First-principles data

Q: What does r2SCAN give for MgPt4AgSb [P4/mmm]?
A: The conventional cell volume is 120.6 Å³, the number of formula units Z is 1 and the volume per atom is 17.23 Å³.

Q: What does MS1 give for Zn2PbSe4 [I-42m]?
A: The conventional cell volume is 377.6 Å³, the number of formula units Z is 2 and the volume per atom is 26.97 Å³.

Q: What does optPBE-vdW give for tetragonal Al4AsTe3 [I4/mmm]?
A: The conventional cell volume (Z = 2) is 385.3 Å³.

Task: estimate the r2SCAN result for triclinic MoSb2O6 [P-1].
Answer: conventional cell volume 516.2 Å³ and number of formula units Z 4

Q: What does HSE06 give for trigonal Fe9AlGa2 [P-3m1]?
A: The conventional cell volume is 155.7 Å³ and the number of formula units Z is 1.

Task: estimate the r2SCAN result for monoclinic Sr6AgN [C2/m].
Answer: conventional cell volume 643.9 Å³ and number of atoms in the cell 16

Q: What does SevenNet-l3i5 (machine-learned potential) give for rhombohedral CdY2PbO6 [R3]?
A: The conventional cell volume (hexagonal axes, 30 atoms) is 446.8 Å³.

Q: What does rev-vdW-DF2 give for CSe2 [R-3c]?
A: The conventional cell volume (hexagonal axes) is 2078 Å³ and the number of atoms in the cell is 72.

Q: What does r2SCAN give for monoclinic MgAl3B8 [C2/m]?
A: The conventional cell volume (48 atoms) is 412.5 Å³.

Q: What does r2SCAN give for orthorhombic InGa2AlP2N2 [Pmm2]?
A: The conventional cell volume (8 atoms) is 130.8 Å³.

Q: What does PBEsol give for orthorhombic Co2Ge [Pnma]?
A: The conventional cell volume is 132.7 Å³, the number of formula units Z is 4 and the volume per atom is 11.06 Å³.

Q: What does PBE give for rhombohedral Na3AuCd2S2 [R-3m]?
A: The conventional cell volume (hexagonal axes) is 564.5 Å³, the number of formula units Z is 3 and the volume per atom is 23.52 Å³.

Q: What does r²SCAN+D3(BJ) give for monoclinic InGa3TeSe3 [Cm]?
A: The conventional cell volume is 439.6 Å³ and the number of formula units Z is 2.

Task: estimate the r2SCAN result for SrZn2F2 [P-3m1].
Answer: conventional cell volume 92.20 Å³ and number of atoms in the cell 5

Task: estimate the r2SCAN result for MgGeO3 [R3c].
Answer: conventional cell volume (hexagonal axes, Z = 6) 283.5 Å³

Q: What does r2SCAN give for orthorhombic Mg6Ga5Al [Immm]?
A: The conventional cell volume is 443.0 Å³ and the number of atoms in the cell is 24.